Computed values

lanthanum indium sulfide (LaInS2) (R3m) by vdW-DF2 => unit-cell volume (hexagonal axes, 12 atoms) 383.3 Å³
Cu2ZnGeSe3Te (Amm2) by PBEsol => unit-cell volume (Z = 4) 728.2 Å³, volume per atom 22.76 Å³
WNCl2 (Imm2) by r²SCAN+U+rVV10 => unit-cell volume (8 atoms) 161.2 Å³
Ti3SnO8 (P2) by r2SCAN => unit-cell volume (12 atoms) 127.8 Å³